Calculated properties

r2SCAN with HSE06 band edges run on K3VO3S (space group P2_1/m, no. 11), point defect H_{i} finished: zero phonon line (hole capture at charge 0) = 2.64 eV, relaxation energy (hole capture at charge 0) = 0.99 eV, mean phonon energy (hole capture at charge 0) = 69 meV, lower bound on the Huang Rhys factor (hole capture at charge 0) = 14.2, classical barrier to nonradiative capture (hole capture at charge 0) = 0.69 eV, emission peak if radiative (hole capture at charge 0) = 1.66 eV
r2SCAN run on CaZnPF (space group P4/nmm), at 300 K finished: lattice thermal conductivity = 5.0 W/(m K), isotopically pure lattice thermal conductivity = 5.0 W/(m K), lattice thermal conductivity in 100 nm grains = 3.6 W/(m K), lattice thermal diffusivity = 2.2 mm²/s, isochoric heat capacity = 2.30 MJ/(m³ K), heat capacity weighted anharmonic linewidth percent of frequency = 2.1